Simulation summary

Ca2Pd3GaSi4 [#115] | r2SCAN | energy of formation -0.68 eV/atom
MgCoSb [#166] | r²SCAN+SOC | orbital moments (spins along a, Co) 0.079 μB
C12H24N6O6S4 [#2] | r²SCAN+rVV10 | energy above hull 119 meV/atom | cohesive energy 4.38 eV/atom | density 1.59 g/cm³
GaSbNAs [#31] | r²SCAN+rVV10 | energy of formation 0.15 eV/atom
L10 AuCu(101) surface [#123], 19.9 Å film | HSE06 (remark: doubtful: it includes the strain energy of another functional's geometry) | surface energy 1.05 J/m2
NaBr·2H2O [P21/c], O vacancy, site 4e at 0.21 0.69 0.83, in the growth that favours it most | r²SCAN+rVV10 with HSE06 band edges (remark: further charges may be stable) | formation energy with Fermi level in mid gap 1.70 eV
Cu3NiSe4 [#215] | r2SCAN | net moment 0.00 μB/atom
MgZn3S2Te2 [#160] | PET-OMAD-S (machine-learned potential) | shear modulus (Hill average) 23.09 GPa | Young's modulus (Hill average) 60.77 GPa | elastic constant C11 92.14 GPa | elastic constant C12 39.46 GPa | elastic constant C13 33.79 GPa | elastic constant C33 96.10 GPa
PdAu2Zn2 [R-3m], at 3 GPa | SevenNet-0 (machine-learned potential) | volume 15.5 Å³/atom
Y4N2Te2S [#12], n-type carriers | HSE06+SOC | highest power factor over relaxation time (300 K) 11 ×10¹⁰ W/(m K² s) | highest power factor over relaxation time (600 K) 21 ×10¹⁰ W/(m K² s) | highest power factor over relaxation time (900 K) 28 ×10¹⁰ W/(m K² s)
YRuRhB2 [#119] | r2SCAN | bulk modulus 128 GPa
Na2CdSiSe4(100) surface [#121], 11.2 Å film | vdW-DF3-opt2 | surface ionization energy 6.06 eV
YCo2Zn4 [#139] | r²SCAN+SOC | orbital moments (spins along [110], Co) 0.088 μB | orbital moments (spins along [1 −1 0], Co) 0.081 μB
ZrNb3Ga2C2 [#156] | r2SCAN | energy of formation -0.66 eV/atom
C26H18Se2 [P-1], at 0.5 GPa | rVV10 (remark: doubtful: the cell isn't fully relaxed) | lowest optical phonon at the zone centre (negative if imaginary) 33.95 cm⁻¹
CsCuFe2Se4 [#37] | r2SCAN | bulk modulus 19 GPa
Cs2SnCl3I [#107] | PBEsol (remark: doubtful) | lowest optical phonon at the zone centre (negative if imaginary) 15.73 cm⁻¹
monoclinic HfO2, Ca_{Hf} defect | HSE06 (remark: the host may rearrange around Ca_Hf(0)) | transition level above valence band (0/-2) 1.22 eV | transition level below conduction band (0/-2) 4.47 eV
CsLuFeO3 [Cmcm] | r²SCAN+U | energy above hull 180 meV/atom | density 6.41 g/cm³
Hf2PdNi3Al2 [#156], -1% uniaxial strain along [11-20] | r2SCAN | density of states within about 0.2 eV of the Fermi level 0.558 states/eV per atom | energy relative to the unstrained cell 0.838 meV/atom | uniaxial stress, positive in tension -1.792 GPa
Ni9CuGe2 [#123] | r2SCAN | electrons per atom (filled shells, Ge 4p) 3.1 | band centre from the Fermi level (filled shells, Ge 4p) -4.97 eV
BiFe2GaO6 [#15] | HSE06 | sizes of the largest moments within atomic spheres (Fe) 3.87 μB | sizes of the largest moments within atomic spheres (O) 0.12 μB
cubic LaAlO3(110)/trigonal La2O3(0001) heterointerface | r²SCAN+rVV10 with HSE06 band edges | valence offset (film less substrate) 0.31 eV | conduction offset (film less substrate) -0.09 eV
YNbS4 [#88] | r2SCAN | hole mass (harmonic mean over directions) 1.005 m_e